DFT results

compound  symmetry  method  remark  net magnetic moment per f.u. [Bohr magnetons]
GeSi2H  #2  DFT (r2SCAN)  -  0.00
lithium nickel antimonide (LiNiSb)  #216  DFT (PBEsol)  -  0.00
Cd2Zn2Te3Se  #5  HSEsol  -  0.00
Nb-Pd-Ga compound Nb6PdGa  #200  DFT (r2SCAN)  the magnetic order is undecided  1.75
cesium tantalum tungsten oxide (CsTaWO6)  #74  DFT (r2SCAN)  -  0.00
Fe-Co-Ni compound FeCo4Ni8  #12  DFT (r2SCAN)  -  15.85
scandium indium selenide (ScInSe2)  #166  hybrid DFT (HSE06)  -  0.00
cesium uranium chloride (Cs2UCl7)  #15  r²SCAN+U  -  1.0
MgGa3GeN5  #20  DFT (r2SCAN)  -  0.00
NiFe  Pm-3m  PW91  -  3.48
lanthanum aluminum bromide (La3AlBr3)  #221  r²SCAN+rVV10  -  0.00
lutetium scandium oxide (Lu2Sc3O7)  #8  DFT (r2SCAN)  -  0.00
potassium barium antimonide (K2Ba3Sb3)  #193  r²SCAN+rVV10  -  0.00
iron nickel phosphide (FeNi5P)  #123  DFT (PBEsol)  other calculations of this phase find no net moment  4.72
Ca2IrO4  Cmmm  DFT (r2SCAN)  -  0.00
NiRh2Te6  P-31m  DFT (r2SCAN)  -  0.00
orthorhombic tin monosulfide  #62  vdW-DF3-opt2  -  0.00
Sm-Au-In compound SmAu6In  #225  DFT (r2SCAN)  4f moments left out  0.00
IrCoAl2  P4/mmm  DFT (PBEsol)  -  0.19
KHf2Zr4As3Te6  #12  DFT (r2SCAN)  -  0.00
ZnCo2Se4  Fd-3m  DFT (r2SCAN)  -  0.00
HfZrBe2B2  Pmmm  DFT (r2SCAN)  -  0.00
Ca3N2  P-1  DFT (PBEsol)  -  0.00
FeSb8(BF4)7F36  #6  r²SCAN+rVV10  the magnetic order is undecided  3.00